SrSe2 (C2/c) was studied in r2SCAN+rVV10, where its electron DOS mass mde equals 1.0 m_e, its electron effective density of states (Nc) at 300 K equals 2.7e+19 per cm³, its energy separation to the next conduction band equals 0.18 eV, its mh* equals 1.2 m_e, its m*_DOS,h equals 3.3 m_e and its hole effective density of states (Nv) at 300 K equals 1.5e+20 per cm³.

A neutral Pd vacancy in CuPdS2 (Pmna) was studied in r2SCAN+rVV10, where its change in total cell magnetization due to one vacancy equals 0.00 μ_B.

Within r2SCAN+rVV10, ZnTe(100)/SrTiO3(100) is found to have a work of separation per unit area of 0.75 J m⁻², a shortest distance across the interface of 1.92 angstrom and an interface dipole potential of 2.66 eV.

Within r2SCAN+U+rVV10, MnSb2F12 (P-1) is found to have a C24 of -4.3 GPa, a C25 of -2.6 GPa, a C26 of 0.1 GPa, a C34 of 0.5 GPa, a C35 of 0.4 GPa and a C36 of -0.9 GPa.

Within r2SCAN, Ga2La2Ge (Cmcm) is found to have a C11 of 113 GPa, a C12 of 32.6 GPa, a C13 of 53.2 GPa, a C22 of 149 GPa, a C23 of 39.2 GPa and a C33 of 112 GPa.

La2CoMnO6 (C2/m) was studied in HSE06, where its calculated smallest direct gap equals 3.01 eV.

Within HSE06, scheelite HoAsO4 (remark: 4f levels left out) is found to have a calculated energy gap of 6.1 eV.

In3AgK2Se6 (C2/c) was studied in RPBE, where its E_f equals -0.7 eV per atom.

Within r2SCAN+U, CrCoO4 (Cmcm) is found to have a Cr NQCC (absolute value) of 5.72 MHz and a highest Cr NQR frequency of 3.16 MHz.

Within HSE06, UCaLiF8 (I-4) is found to have a calculated smallest direct gap of 3.48 eV.

Mg2BO3F (R-3c) was studied in r2SCAN, where its electron effective mass in the ab plane equals 0.65 m_e and its c-axis electron effective mass equals 0.57 m_e.

Within r2SCAN, Ru2FeMn (P4/mmm) is found to have a cell volume per atom of 13 Å³/atom.

Ca5SrO6 (C2/m) was studied in r2SCAN, where its orientationally averaged effective hole mass (harmonic average) equals 0.883 m_e.

ThRb2Te3 (C2/m) was studied in r2SCAN+rVV10, where its cell volume per atom equals 41 Å³/atom.

Within r2SCAN, Sc5AsSe4 (Immm) is found to have a resistivity ρa at T = 300 K of 37 micro-ohm cm, a 300 K resistivity in the b direction of 37 micro-ohm cm and a c-axis resistivity at 300 K of 35 micro-ohm cm.

Within PBEsol, W5Nb3 (I-4m2) is found to have an incompressibility of 270 GPa.

Within r2SCAN, PaHg2F6 (P-31m) is found to have a real dielectric function ε1(633 nm) of 2.2 and an Im(ε) at 633 nm of 0.16.

Ag6Pd3La2 (P-62m) was studied in r2SCAN, where its unscreened Drude ħω_p equals 3.57 eV, its smallest principal Drude plasma energy ħω_p equals 3.34 eV, its lowest plasmon energy equals 8.80 eV, its Q_LSP (−ε′/ε″) at 633 nm equals 0.32, its solar absorptance αs (opaque) equals 41 % and its light transmittance τv of a 10 nm layer equals 36 %.

HfZr3S8 (R-3m) was studied in r2SCAN+rVV10, where its G-modulus equals 19.7 GPa, its Young's modulus equals 50.0 GPa, its Poisson's ratio (μ) equals 0.27, its density equals 4.21 g/cc, its bulk modulus (K) equals 26.9 GPa and its universal anisotropic index equals 14.

Within r2SCAN+rVV10, CuBaAs (P6_3/mmc) is found to have a cell volume per atom of 25 Å³/atom.

Within r2SCAN, Ta2Mn3Se8 (Pbam) is found to have a density of states at the Fermi level of 0.20 per eV per atom.

Within LDA, SnPb3S2Se2 (Cmmm) (at 6 GPa) is found to have a lowest ω_opt(Γ) (< 0 if imaginary) of 36.51 cm-1.

In the lab, unstrained CdS (sphalerite, F-43m) shows a band gap of 2.42 eV (298 K). Within PBEsol, zinc-blende CdS (F-43m) (+1.6% uniaxial strain along [111]) is found to have a calculated energy gap of 1.0 eV.

schiavinatoite (NbBO4) was studied in r2SCAN, from the elastic constants, where its polycrystalline P-wave velocity VP equals 9.68 km/s, its polycrystalline shear wave velocity vs equals 5.49 km/s and its Debye temperature θD calculated from elastic constants equals 868 K.

Measurements on unstrained InS (orthorhombic, Pnnm) find a density of 5.2 g/cm³ (298 K). InS (R-3m) (-2% biaxial strain in the (0001) plane) was studied in r2SCAN+D3(BJ), where its cell length a equals 3.798 angstrom, its lattice constant c equals 24.78 angstrom, its density equals 4.728 g/cc, its ⟨dNN⟩ equals 2.504 angstrom, its smallest first-neighbour distance of indium equals 2.504 angstrom and its longest In–X distance (X = first-shell neighbor) equals 2.788 angstrom.

Within r2SCAN, Zn3Pd4Fe (P4/mmm) is found to have a cell volume per atom of 14 Å³/atom.

Within vdW-DF-cx, BiZnHf (I4/mmm) is found to have a mean density of states in a window of roughly ±0.2 eV centred on EF of 0.459 states/eV per atom.

Ir2NiTi (P4/mmm) was studied in r2SCAN, where its cell volume per atom equals 13 Å³/atom.

Al5Sb3Te3 (Pmm2) (temperature: 300) was studied in Boltzmann equation in r2SCAN+rVV10, where its κl,avg (300 K, phonon BTE, r2SCAN) equals 8.48 W/(m K), its lattice thermal conductivity along the least conductive direction at 300 K (dispersion-corrected r2SCAN) equals 5.58 W/(m K), its maximum-to-minimum directional phonon thermal conductivity ratio at 300 K from vdW-corrected r²SCAN equals 2.3, its r2SCAN+vdW average phonon linewidth-to-frequency ratio at 300 K equals 0.5 % and its fractional contribution of intermode tunnelling to κph at T = 300 K from the phonon Boltzmann equation in r2SCAN equals 0.94 %.

Within r2SCAN with HSE06 band edges, a Sn substitutional on Bi in rhombohedral AlBiO3 (R3c) is found to have a zero-phonon line energy E_ZPL for capture of a hole by the defect with charge -1 of 2.23 eV, a relaxation energy for hole capture in charge state -1 of 1.03 eV, an average phonon energy for hole capture in charge state -1 of 48 meV, a lower bound on the HR factor for hole capture at charge -1 of 21.6, a classical activation energy for non-radiative capture of a hole by the defect with charge -1 of 0.35 eV and a PL peak position for radiative hole capture by the -1 charge state of 1.20 eV.

Within r2SCAN+U, Mn4MgO8 (R-3m) is found to have an E_f of -2.0 eV per atom.

NiPdSi2 (Cm) was studied in PBEsol, where its lowest ω_opt(Γ) (< 0 if imaginary) equals 131.2 cm-1.